Crystal	Symmetry	Method	Result
Y6PtSe3S2	C2/m	r²SCAN	resistivity times mean free path along worst axis 48.5 ×10⁻¹⁶ Ω m²
CoGe2Ho	Cmcm, no. 63	r²SCAN	resistivity times mean free path along worst axis 40.2 ×10⁻¹⁶ Ω m²
FeIr9W2	P4/mmm, no. 123	r²SCAN	resistivity times mean free path along worst axis 21.3 ×10⁻¹⁶ Ω m²
Ir2LaPSn	P4/nmm, no. 129	r²SCAN	resistivity times mean free path along worst axis 45.2 ×10⁻¹⁶ Ω m²
Sc2Pt5Si3	Cmc21	r²SCAN	resistivity times mean free path along worst axis 61.7 ×10⁻¹⁶ Ω m²
VCrB2	Amm2	r²SCAN	resistivity times mean free path along worst axis 11.0 ×10⁻¹⁶ Ω m²
CuSc2Sn6	Cmmm, no. 65	r²SCAN	resistivity times mean free path along worst axis 38.2 ×10⁻¹⁶ Ω m²
Co3FeSi4	R3, no. 146	r²SCAN	resistivity times mean free path along worst axis 284 ×10⁻¹⁶ Ω m²
Rh2ZnZr	P4/mmm, no. 123	r²SCAN	resistivity times mean free path along worst axis 34.9 ×10⁻¹⁶ Ω m²
Bi6FO8	R-3, no. 148	r²SCAN	resistivity times mean free path along worst axis 37.7 ×10⁻¹⁶ Ω m²
Fr2I6V	R-3m, no. 166	r2SCAN+U+rVV10	resistivity times mean free path along worst axis 47.4 ×10⁻¹⁶ Ω m²; spin polarisation of current 40 %
nickel monoboride (NiB)	Pnma, no. 62	r²SCAN	resistivity times mean free path along worst axis 13.1 ×10⁻¹⁶ Ω m²